Computed values

hexagonal LaPd2 (P6/mmm) by r2SCAN => states at the Fermi level per eV per atom of its element (La 5d) 0.49, states at the Fermi level per eV per atom of its element (La 4f) 0.060, states at the Fermi level per eV per atom of its element (Pd 4d) 0.31
tetragonal Y5Sb4Te (I4/mmm) by r2SCAN+rVV10 => absorption of a small sphere in water (400 to 700 nm) 12 μm²/μm³, absorption of a small sphere in water (700 to 1350 nm) 4.7 μm²/μm³
triclinic ZnTaO3 (P-1) by r2SCAN => hole mass (at 10° from the normal to the ac plane) 0.36 m_e, hole mass (at 10° from a) 4.2 m_e, hole mass (normal to the ab plane) 14 m_e
cubic Cu6SnWS8 (F-43m), Nb_W defect by r2SCAN with HSE06 band edges => transition level above valence band (0/-1) 0.22 eV, transition level below conduction band (0/-1) 1.38 eV
Cr4MgGa (P4/nmm) by PBEsol (remark: not the ground state; doubtful) => elastic constant C13 84.48 GPa, elastic constant C33 199.5 GPa, elastic constant C44 76.91 GPa, largest spin moment on one atom 1.256 μB, Poisson's ratio (Hill average) 0.245, longitudinal speed of sound in a polycrystal 6.327 km/s
(101)-oriented tetragonal Ti5ZnSb2 surface (I4/mcm), 4.6 Å film by r2SCAN+SOC => density of states within about 0.2 eV of the Fermi level 1.185 states/eV per atom
orthorhombic Cu3Ga2Sn (Amm2) by PBEsol => volume 15 Å³ per atom
orthorhombic CaPdRuSiGe (C2221) by SCAN => density of states within about 0.4 eV of the Fermi level 0.356 states/eV per atom, energy of mixing from CaPdRuGe2 and CaPdRuSi2 in the I-4m2 structure -2.818 meV/atom
InAsO4·H2O (P-1) by r2SCAN => energy above hull 0.0 meV/atom, cohesive energy 4.11 eV/atom, density 4.56 g/cm³ [experimental value: InAsO4(H2O) (triclinic): density 4.598 g/cm³ (calculated from X-ray cell)]
monoclinic La6SbAs3S2 (C2/m) by r2SCAN+rVV10 => unscreened plasma energy of free electrons 3.47 eV, least unscreened plasma energy over polarisations 3.38 eV, lowest plasmon 1.14 eV, width of clear window above plasmon 0.12 eV, sunlight absorbed by an opaque piece 66 %, daylight through a 10 nm film 53 %
A15 Ta3Au, +0.5% uniaxial strain along [001] by PBEsol => lowest optical phonon at the zone centre (negative if imaginary) 72.79 cm⁻¹
BaMgAgGe2 (I-4m2) by r2SCAN => plasma energy 4.0 eV, root mean square Fermi speed 0.74 ×10⁶ m/s, states of both spins at Fermi level 0.26 per eV per atom, electron phonon coupling lambda 0.25, transport electron phonon coupling 0.25, phonon energy below which half of the transport coupling lies 13 meV
TiWCoMo metallic glass (atomic ratio Ti:W:Co:Mo = 61:18:15:6) by r2SCAN (remark: a learned potential made the glass; some cells are partly ordered) => density 8.11 g/cm³
diamond-cubic Ge, C_Ge–Sb_Ge complex by HSE06 => binding energy (positive if they attract) (Fermi level at the valence band's top) -0.02 eV, binding energy (positive if they attract) (Fermi level at mid-gap) -0.02 eV, binding energy (positive if they attract) (Fermi level at the conduction band's bottom) -0.02 eV, binding energy (positive if they attract) (between neutral defects) -0.02 eV
orthorhombic MgSeO3 (Pnma), Fe_Mg defect by r2SCAN with HSE06 band edges => zero phonon line (electron capture at charge +1) 3.73 eV, relaxation energy (electron capture at charge +1) 0.85 eV, mean phonon energy (electron capture at charge +1) 65 meV, lower bound on the Huang Rhys factor (electron capture at charge +1) 13.2, classical barrier to nonradiative capture (electron capture at charge +1) 2.42 eV, emission peak if radiative (electron capture at charge +1) 2.88 eV
(101)-oriented tetragonal Nb5Al3 surface (I4/mcm), 6.8 Å film by HSE06 => density of states within about 0.2 eV of the Fermi level 0.576 states/eV per atom